Compound	Symmetry	Case	Theory	Remark	Result
HfCu2Sr2Se5	C2/m	-	HSE06	-	computed least direct gap 1.05 eV; computed band gap with spin-orbit coupling 0.73 eV; computed least direct gap with spin-orbit coupling 1.02 eV
NbCrSe5	P2_1/m	-	r²SCAN+rVV10	-	bulk modulus 42 GPa
CuPd3Sr3	C2/m	-	r²SCAN	-	computed band gap 0.00 eV
TaCsOBrCl3	P1	-	HSE06	doubtful: it includes the strain energy of another functional's geometry	energy of mixing from CsTaOCl4 and CsTaOBr4 in the C2 structure 1.245 meV/atom
Sn3CuNi4La2	P-4m2	-	r²SCAN	-	plasma frequency 3.74 eV; rms Fermi velocity 3.83 ×10⁵ m/s; resistivity times mean free path 14.5 ×10⁻¹⁶ Ω m²; lowest plasma frequency 2.83 eV; highest plasma frequency 4.12 eV; resistivity times mean free path along best axis 12.0 ×10⁻¹⁶ Ω m²
Sr4Bi3	I-43d	(100) surface	r²SCAN	-	surface energy 0.48 J/m2
TaP	I4_1md	hole transport	r²SCAN with spin–orbit coupling	The undoped crystal's own electrons and holes change the coefficient by 10 μV/K or more up to 10²⁰ per cm³ at 300 K, up to 10²⁰ at 600 K and up to 10²¹ at 900 K, and the second set's often at heavier doping and lower temperature too. Those values, of which some even have their sign reversed, hang on the overlap, and on giving electrons and holes the same relaxation time. r2SCAN can close a real gap. HSE06 gives these bands no gap	highest power factor over relaxation time (300 K) 8.4 ×10¹⁰ W/(m K² s); highest power factor over relaxation time (600 K) 25 ×10¹⁰ W/(m K² s); highest power factor over relaxation time (900 K) 39 ×10¹⁰ W/(m K² s)
PaCeSr2As4	P2/m	-	r²SCAN+rVV10	-	magnetisation 0.050 T; spin polarisation at Fermi level 73 %
Cr2Y2C3	C2/m	-	r²SCAN	-	volume 13.5 Å³/atom
Ca3As2O8	R-3m	-	r²SCAN	-	gap slope with pressure 50.2 meV/GPa; computed gap slope with log volume -5.24 eV; computed least direct gap slope with log volume -5.21 eV; hydrostatic bulk modulus 104 GPa
Ag5CuMg6	Cmmm	-	r²SCAN	-	computed band gap 0.00 eV
InTlFr2F6	Fm-3m	-	r²SCAN	-	energy above hull 0.0 meV/atom; density 6.77 g/cm³; formation energy with spin-orbit coupling -2.728 eV/atom
Al2SrC2	P-3m1	ε_biax = +2.4% in the (0001) plane	rSCAN	-	computed smallest direct gap 1.754 eV
Au2Ag3Ca2	C2/m	-	r²SCAN	-	reflectance (450 nm) 59 %; reflectance (550 nm) 62 %; reflectance (633 nm) 63 %; reflectance (650 nm) 65 %
BiCdCaSrAs	Cmc2_1	-	r²SCAN+rVV10	-	electrons per atom (filled shells, As 4s) 1.8; band centre from the valence band top (filled shells, As 4s) -10.72 eV; electrons per atom (filled shells, As 4p) 4.8; band centre from the valence band top (filled shells, As 4p) -2.42 eV
Ni4Zr2HfSb4	I-42m	temp. 300 K	r²SCAN	-	frequency below which heat is carried (50%) 54 cm-1; frequency below which heat is carried (90%) 144 cm-1
Al0.8125In0.1875As/AlAs heterojunction on GaAs(001)	-	-	HSE06 with spin–orbit coupling	-	electron barrier from the first layer into the second -0.059 eV; hole barrier from the first layer into the second 0.182 eV; computed first layer's gap 1.848 eV; computed second layer's gap 1.971 eV
K6HgSe4	P63mc	(10-10) surface, ending in K over 2 K, from the bulk band edges	HSE06	-	surface ionization energy 3.43 eV
Sn2CuLi2	I4_1/amd	-	r²SCAN	metallic, and in good metals electrons carry most of the heat	bulk over shear modulus 1.68; longitudinal sound speed 4.17 km/s; transverse sound speed 2.40 km/s; mean sound speed 2.67 km/s; Debye temperature 299 K; minimum lattice thermal conductivity 0.71 W/(m K)
TaSnAlO6	P-31c	-	r²SCAN	-	field gradient Vzz (Ta) 16.6 ×10²¹ V/m²; field gradient's asymmetry (Ta) 0.00; quadrupole coupling size (Ta) 1272 MHz; highest NQR line (Ta) 273 MHz; field gradient Vzz (O) 7.25 ×10²¹ V/m²; field gradient's asymmetry (O) 0.57
RhInSb	F-43m	-	r²SCAN	-	reflectance (450 nm) 55 %; reflectance (550 nm) 50 %; reflectance (633 nm) 48 %; reflectance (650 nm) 47 %
AlNa2I3	Immm	-	WC	doubtful	mean electron effective mass 0.32 m_e
Pt8LaCa3	Cm	Sr_{Ca} center (next to 4 Ca and 12 Pt), sublattice concentration 1/9	PBEsol	-	substitution energy 0.27 eV
Zn2Ag3	I4/mmm	-	r²SCAN	-	shear modulus 22.8 GPa; Young's modulus 63.9 GPa; Poisson ratio 0.40; density 9.50 g/cm³; hydrostatic bulk modulus 105 GPa; universal anisotropy index 15